First-principles data

## HfNb3C4 [P-43m]
PET-OMAD-S (machine-learned potential) results
cell volume V: 113.9 Å³
number of atoms in the cell: 8